Computed values

r2SCAN+rVV10 predicts that Ge2 Pt1 in Pnnm, #58 has a unit cell volume (Z = 2) of 105.1 Å³.